Compound  Space group  Case  Functional  Remark  Result
TaTe2H  R3m  -  HSE06+D3(BJ)  -  theoretical largest energy gap near the Fermi level 1.794 eV; theoretical electronic gap between occupied and empty levels 1.794 eV
kotoite-type cadmium orthoborate  -  -  r²SCAN  -  electron Fröhlich coupling constant 1.88; electron polaron binding energy 102 meV; polaronic electron mass 0.54 m₀; hole–LO-phonon Fröhlich coupling α_h 3.88; hole polaron binding energy 219 meV; hole-polaron mass m_pol 4.6 m₀
PtRu7  Fmm2  -2% uniaxial strain along [010]  GGA-PBEsol  -  D(E) averaged from about 0.2 eV below to about 0.2 eV above E_F 0.836 states/eV per atom; ΔE vs. the undeformed cell 10.87 meV atom⁻¹; σ (uniaxial, tension positive) -12.68 GPa
Sn3La10As3  P-62m  -  r²SCAN  -  saturation magnetization 0.023 T; spin polarisation P(E_F) 8 %
Zn2Pt2Sr  I4/mmm  -  r²SCAN  -  DOS at E_F 0.34 per eV per atom
Ni2Pt7  -  (11-20)-oriented slab, about 7 Å thick ({211} on the underlying cubic axes)  r²SCAN  -  theoretical electronic band gap 0.00 eV
RhZrGe  Pnma  -  r²SCAN  -  atomic volume 16.7 Å³/atom
Li4TiO4  Cmcm  electrons  r2SCAN+SOC  The electrons are so heavy that they may hop rather than move in bands, which the calculation assumes  Seebeck coefficient α for a doping density of 1e+18/cm³ at 600 K -808 uV/K; Seebeck coefficient α for a doping density of 1e+19/cm³ at 600 K -610 uV/K; Seebeck coefficient α for a doping density of 1e+20/cm³ at 600 K -411 uV/K; Seebeck coefficient α for a doping density of 1e+21/cm³ at 600 K -211 uV/K